First-principles data

When Ta₂VN₃ (P6̄m2) is calculated with DFT (PBEsol), the lowest zone-centre optic mode frequency (negative when imaginary) is 133.8 1/cm.
We ran MACE-MPA-0 (machine-learned potential) on WMoCuAl₅ (P4/mmm) and found that its lowest zone-centre optic mode frequency (negative when imaginary) is 100.2 1/cm.
We ran DFT (PBEsol) on HfTi₂C₃ (P3̄m1) and found that its lowest zone-centre optic mode frequency (negative when imaginary) is 167.6 1/cm, its ab-plane electron-phonon resistivity at 300 K is 14.51 micro-ohm cm, its c-axis electron-phonon resistivity at 300 K is 12.99 micro-ohm cm, its electron-phonon coupling parameter is 0.206 and its mean free path of electrons at 300 K is 20.26 nm.
We ran DFT (PBEsol) on WMoCV (P3m1) and found that its lowest zone-centre optic mode frequency (negative when imaginary) is -75.74 1/cm.
When cubic SrF₂ (Fm3̄m) is calculated with DFT (PBEsol), the lowest zone-centre optic mode frequency (negative when imaginary) is 215.2 1/cm, the mean κ_lat (T = 300 K) is 7.926 W/mK and the isotropic average of the lattice thermal conductivity tensor at 300 K in the absence of isotopic disorder is 7.936 W/mK. Experimentally, SrF2 (Fm-3m) has a thermal conductivity of 8 W/(m K) (single crystal).
When Ti2Cd (I4/mmm) (+0.8% biaxial strain in the (001) plane) is calculated with DFT (PBEsol), the lowest zone-centre optic mode frequency (negative when imaginary) is 109.3 1/cm, the ab-plane electron-phonon resistivity at 300 K is 40.32 micro-ohm cm, the c-axis electron-phonon resistivity at 300 K is 39.32 micro-ohm cm, the electron-phonon coupling parameter is 0.450 and the mean free path of electrons at 300 K is 6.186 nm.
We ran PET-MAD-S 1.6 (machine-learned potential) on RuCu (P6̄m2) and found that its lowest zone-centre optic mode frequency (negative when imaginary) is 118.3 1/cm.
When Ti₂RuAl (P4/mmm) is calculated with SevenNet-l3i5 (machine-learned potential), the lowest zone-centre optic mode frequency (negative when imaginary) is 131.3 1/cm.
When hexagonal CdTe (at 3 GPa) is calculated with DFT (PBEsol), the lowest zone-centre optic mode frequency (negative when imaginary) is 21.25 1/cm.
We ran MACE-MPA-0+D3(BJ) (machine-learned potential) on B₃N₂P (Cm) (remark: doubtful: it relaxed to a cell whose proportions differ from the given one's by over 8%) and found that its lowest zone-centre optic mode frequency (negative when imaginary) is 220.0 1/cm.
We ran DFT-LDA on a free-standing 2D crystal of Bi₂Se₂Te (+2% biaxial strain in its plane) and found that its lowest zone-centre optic mode frequency (negative when imaginary) is 43.12 1/cm.
We ran SCAN on antifluorite Mg₂Sn (Fm3̄m) (on the lattice of Mg2Pb) and found that its lowest zone-centre optic mode frequency (negative when imaginary) is 175.3 1/cm.
When Ba2CuO2Cl (R-3m) is calculated with AM05, the lowest zone-centre optic mode frequency (negative when imaginary) is 44.68 1/cm.
When TiCuAl₂ (R3m) is calculated with PET-OMAD-S (machine-learned potential), the lowest zone-centre optic mode frequency (negative when imaginary) is 96.95 1/cm.
We ran DFT (PBEsol) on Ta₂Ag (P3̄m1) (on the lattice of Mo2Ag) and found that its lowest zone-centre optic mode frequency (negative when imaginary) is 43.06 1/cm.
When W₃Nb (Pm3̄m) is calculated with DFT (PBEsol), the lowest zone-centre optic mode frequency (negative when imaginary) is 102.6 1/cm.